Simulation summary

| Crystal | Space group | System | Functional | Sommerfeld constant [mJ/(mol K²)] | measured |
|---|---|---|---|---|---|
| VHfS4 | I-4 | - | PBEsol+DMFT | 54.828 | - |
| cubic RuSn | Pm-3m, cubic | - | PBEsol+DMFT | 0.976 | - |
| cubic perovskite SrNbO3 | Pm-3m, cubic | under an applied pressure of 5 GPa | PBEsol+DMFT | 3.920 | - |
| orthorhombic BaSrFe2Rh2P4 | C222, orthorhombic | - | PBEsol+DMFT | 12.03 | - |
| hexagonal Ti6Bi2P | P-62m, hexagonal | - | PBEsol+DMFT | 30.114 | - |
| TiAl2 | Cmmm | - | PBEsol+DMFT | 3.117 | - |
| NbS2 | C2/m | - | PBEsol+DMFT | 5.433 | NbS2 (2H, P63/mmc): Sommerfeld coefficient 18 mJ/(mol K²) (approximate value) |
| NbWS4 | R-3m | 1 + 1 superlattice | PBEsol+DMFT | 9.012 | - |
| ScFeC2 | Amm2 | on the lattice of ErFeC2 | PBEsol+DMFT | 13.048 | - |
| monoclinic CoPtCu4Al | Pm, monoclinic | - | PBEsol+DMFT | 32.214 | - |
| tetragonal VRh | P4/mmm, tetragonal | - | PBEsol+DMFT | 7.232 | - |
| LaFeSi2 | Cmcm | - | PBEsol+DMFT | 6.904 | - |
| tetragonal Sc4Ru3Si | P4/mmm, tetragonal | (110) surface, d_slab = 4.6 Å | PBEsol+DMFT | 18.944 | - |
| MgScRh4 | F-43m | on the lattice of MgLaRh4 | PBEsol+DMFT | 12.222 | - |
| tetragonal TiTaWAl | P4mm, tetragonal | - | PBEsol+DMFT | 6.408 | - |
| rhombohedral VTaC | R3m, rhombohedral | - | PBEsol+DMFT | 5.907 | - |